Calculated properties

Within r²SCAN, monoclinic V3Te2Se2 [C2/m, #12] is found to have a slope of ln(magnetic moment) vs. ln(volume) of 0.51 and a bulk modulus of elasticity of 58.0 GPa.
tetragonal MnPd2Ag [P4/mmm, #123] was studied in r²SCAN, where its real part of the dielectric function at 633 nm equals -5.6 and its Im(ε) at 633 nm equals 26.
trigonal CaPtTeO6 [P-31c, #163] was studied in r²SCAN, where its hydrostatic pressure coefficient of the energy gap equals 17.5 meV/GPa, its computed bandgap volume deformation potential α_V equals -1.79 eV, its computed rate of change of the minimum vertical gap with the natural logarithm of volume equals -1.86 eV and its bulk modulus of elasticity equals 102 GPa.
tetragonal Au2S [P4/nmm, #129] was studied in r2SCAN+rVV10, where its interband transition threshold equals 0.63 eV, its percentage of solar radiation absorbed by an opaque slab equals 66 %, its luminous transmittance T_lum for a 10 nm thin film equals 50 %, its width of the hyperbolic region equals 0.00 eV and its ⟨ε_2^inter⟩ (800–2500 nm) equals 4.3.
Li2MgZnCl6 [R3] was studied in r²SCAN, where its conduction-band effective mass equals 0.64 m₀.
NiInO3 [R3c] was studied in r2SCAN+U (remark: metallic, and in good metals electrons carry most of the heat), where its Pugh's ratio B/G equals 2.40, its longitudinal sound velocity v_L equals 6.06 km s⁻¹, its v_t equals 3.14 km s⁻¹, its mean acoustic wave velocity equals 3.51 km s⁻¹, its T_D equals 475 K and its κ_min equals 1.4 W/m·K.
tetragonal Sr8Sb5S [I-4, #82] was studied in r2SCAN+rVV10, where its bulk resistivity times mean free path along the axis where the product is largest equals 59.5 ×10⁻¹⁶ Ω m².
cubic Mn2CoAl [F-43m, #216] (+1.5% biaxial strain in the (110) plane) was studied in PBEsol+DMFT, where its largest screened d-shell local moment in the paramagnetic phase equals 3.248 μB and its maximum equal-time d-shell moment equals 3.482 μB.
orthorhombic Y3Ni4P4 [Immm, #71] was studied in r²SCAN, where its unscreened plasma energy of the conduction electrons equals 2.93 eV, its lowest bare plasma energy over all polarisations equals 1.52 eV, its first (lowest) plasmon energy equals 18.55 eV, its percentage of solar radiation absorbed by an opaque slab equals 52 %, its luminous transmittance T_lum for a 10 nm thin film equals 35 % and its width of the hyperbolic region equals 0.00 eV.
Within PBEsol, cubic ScRhNiCd [F-43m, #216] is found to have a lowest Γ-point phonon frequency excluding acoustic modes (imaginary reported as negative) of 144.9 1/cm.
Within PBEsol, tetragonal ordered Ga0.5Al0.5N [P4/mmm, #123] (-1.5% uniaxial strain along [100]) is found to have a low-frequency dielectric constant of 30.0.
Pt(111) on BaWO4(001) (scheelite structure) was studied in r2SCAN+rVV10 (remark: this method failed a lab check: a work of adhesion's change between two substrates), where its work of separation W_sep equals 0.73 J/m2, its work of adhesion (capped at twice the metal surface energy) equals 0.73 J/m2 and its wetting angle equals 131 deg.
Within r²SCAN, Ta2Pd3Pt2 [C2/m] is found to have a computed band gap with SOC of 0.00 eV.
monoclinic K2BaI4 [C2/m, #12] was studied in r2SCAN+rVV10, where its density-of-states mass of conduction electrons equals 1.1 m₀, its N_C (300 K) equals 3.1e+19 cm^-3, its energy separation to the next conduction band equals 0.88 eV, its m_h equals 3.6 m₀, its density-of-states mass m_d* for holes equals 8.1 m₀ and its effective density of states in the valence band at 300 K equals 5.8e+20 cm^-3.
Within r²SCAN, orthorhombic Mn3AlB4 [Pmmm, #47] is found to have a highest phonon frequency ω_max of 887 1/cm, a first moment of the normalized phonon density of states of 433 1/cm, a Debye temperature from the first moment of the phonon density of states of 830 K, a largest phonon band gap of 60 1/cm, a ZPVE of 80.5 meV/atom and a heat capacity per unit mass at constant volume and 298 K of 0.592 kJ/(kg K).
Within r²SCAN, BaTi4O9 [Pmmn] is found to have an rms vibrational amplitude of barium along a single axis at T = 0 K of 0.045 Å, an rms vibrational amplitude of titanium along a single axis at T = 0 K of 0.039 Å and an rms vibrational amplitude of oxygen along a single axis at T = 0 K of 0.058 Å.
BiCuVO5 [P212121] was studied in r²SCAN, where its ρ equals 6.21 g/cc, its energy relative to competing phases equals 44 meV/atom and its E_coh per atom equals 4.87 eV/atom.
Within r²SCAN, monoclinic Sr2Zn3(PO4)2(TeO3)2 [P2_1/c, #14] is found to have an average QTAIM atomic volume of Sr of 17.0 Å^3, an average QTAIM atomic volume of Zn of 10.0 Å^3, an average QTAIM atomic volume of P of 2.8 Å^3, an average QTAIM atomic volume of Te of 17.4 Å^3 and an average QTAIM atomic volume of O of 15.0 Å^3.
Cl replacing O (ClO) in triclinic RbZn2(HPO4)(PO4) [P-1, #2] (site 2i at 0.46 0.73 0.98) was studied in r2SCAN with HSE06 band edges, where its transition level (+/−) above E_v equals 3.65 eV and its transition level (+/−) below E_c equals 2.31 eV.
Within r²SCAN, orthorhombic La4Pd3Ge [Pmm2, #25] is found to have a modulus of elasticity in shear of 18.6 GPa, a modulus of elasticity in tension of 51.2 GPa, a negative ratio of transverse to axial strain of 0.38, a ρ of 7.51 g/cc, a bulk modulus of elasticity of 68.3 GPa and a universal elastic anisotropy index of 0.55.
Within PBEsol, an ultrathin sheet of ordered Sb2Se0.5Te2.5 is found to have a computed largest spacing between adjacent energy levels near the Fermi level of 0.515 eV and a computed energy gap between occupied and unoccupied states of 0.515 eV.
Within HSE06, Rb3V2F7 [I4/mmm] is found to have a computed min. direct gap of 3.54 eV.
triclinic NiBrCl2 [P-1, #2] was studied in r2SCAN+U+rVV10 shifted to the HSE06 gap, where its n(0) equals 1.90, its high-frequency relative permittivity equals 3.59, its index of refraction at 589 nm equals 1.98, its Δn (long-wavelength limit) equals 0.263, its optical anisotropy Δn (589 nm) equals 0.340 and its direct optical absorption onset E_onset at 1 μm⁻¹ equals 2.31 eV.
Within rev-vdW-DF2, monoclinic TeSePtS6 [Cm, #8] is found to have an E_f of -0.13 eV/atom.
The (10-10) surface of Zn2Ni3O8 [P63mc] (ending in 2 O over Zn2NiO) was studied in r2SCAN+U, where its WF equals 6.60 eV.
orthorhombic YPtSi [Pnma, #62] was studied in r²SCAN, where its unscreened plasma energy of the conduction electrons equals 4.15 eV, its lowest bare plasma energy over all polarisations equals 3.47 eV, its first (lowest) plasmon energy equals 16.38 eV, its percentage of solar radiation absorbed by an opaque slab equals 49 %, its luminous transmittance T_lum for a 10 nm thin film equals 35 % and its width of the hyperbolic region equals 0.00 eV.
Au5Zn2Al [Pbam] was studied in r²SCAN, where its modulus of the aluminum nuclear quadrupole coupling e²Qq/h equals 4.85 MHz and its highest ν_NQR(Al) equals 1.45 MHz.
hexagonal Zr3Co2RhGa3 [P-62m, #189] was studied in r²SCAN, where its R at λ = 450 nm equals 54 %, its R at λ = 550 nm equals 55 %, its R at λ = 633 nm equals 55 % and its R at λ = 650 nm equals 54 %.
monoclinic Sr3V2MoGe3 [P2_1/m, #11] was studied in r²SCAN, where its atomic volume equals 24.2 Å³ per atom.
Within r2SCAN+rVV10, orthorhombic TiCr3 [Immm, #71] is found to have a computed band gap of 0.00 eV.
monoclinic BiMgVO5 [P2_1/c, #14] was studied in r²SCAN, where its heat capacity per unit mass at constant volume and 298 K equals 0.413 kJ/(kg K).
Within PET-MAD-S 1.6 (machine-learned potential), cubic Fr2KYBr6 [Fm-3m, #225] (remark: without LO-TO splitting) is found to have a top zone-centre optical mode of 190 1/cm.